Crystal, Symmetry, Functional, Main component Vzz of the EFG tensor at Fe [×10²¹ V/m²], Fe-site field-gradient asymmetry parameter, Main component Vzz of the EFG tensor at Sc [×10²¹ V/m²], Sc-site field-gradient asymmetry parameter, Magnitude of e²qQ/h at the Sc site [MHz], Frequency of the uppermost Sc NQR line [MHz]
LiNbO3-type FeScO3, R3c, r2SCAN+U, 2.02, 0.00, 2.18, 0.00, 11.6, 2.49